DFT results

BaAg3Si (P4/nmm) was studied in DFT (r2SCAN), where its states at the Fermi level equals 0.43 per eV per atom.

Within DFT (r2SCAN), BaSrBiMgO6 (F-43m) is found to have a states at the Fermi level of 0.50 per eV per atom.

Ba3Sr6In (P2_1/m) was studied in DFT (r2SCAN), where its states at the Fermi level equals 0.58 per eV per atom.

Zr4NbAu3 (P4/mmm) was studied in DFT (r2SCAN), where its states at the Fermi level equals 0.95 per eV per atom.

La5Al2As (I4/mcm) was studied in DFT (r2SCAN), where its states at the Fermi level equals 0.88 per eV per atom.

Within r2SCAN+rVV10, Tl3Ca2CeSe6 (C2/m) is found to have a states at the Fermi level of 0.53 per eV per atom.

Mn2S3 (P-31c) was studied in DFT (r2SCAN), where its states at the Fermi level equals 0.41 per eV per atom.

HfAgAu6 (C2/m) was studied in DFT (r2SCAN), where its states at the Fermi level equals 0.36 per eV per atom.

Sr2CoN (P4/mmm) was studied in r2SCAN+rVV10, where its states at the Fermi level equals 0.51 per eV per atom.

Within DFT (r2SCAN), La2Ni4GaSi (P-3m1) is found to have a states at the Fermi level of 0.72 per eV per atom.

Within DFT (r2SCAN), Ca2CoC4 (Ibam) is found to have a states at the Fermi level of 0.098 per eV per atom.

Ca4Ag3Al (Pmm2) was studied in DFT (r2SCAN), where its states at the Fermi level equals 0.65 per eV per atom.

Within DFT (r2SCAN), Fe2Co3Pt (P-1) is found to have a states at the Fermi level of 0.63 per eV per atom.

Within r2SCAN+rVV10, FeNbMo2Se8 (Pmm2) is found to have a states at the Fermi level of 0.14 per eV per atom.

Mg2Ag7InSb2 (Cmmm) was studied in DFT (r2SCAN), where its states at the Fermi level equals 0.20 per eV per atom.

AgIrCl2F4 (C2/m) was studied in DFT (r2SCAN), where its states at the Fermi level equals 0.38 per eV per atom.